Calculations on monoclinic Fe₂O(SO₄)₂ in C2/m with r2SCAN+U yield a unit-cell volume of 621.4 Å³, a number of atoms in the cell of 52 and a volume per atom of 11.95 Å³.
Calculations on monoclinic gallium(II) sulfide (GaS) in C2/m with r2SCAN+D3(BJ) yield a unit-cell volume of 519.5 Å³, a number of atoms in the cell of 24 and a volume per atom of 21.65 Å³.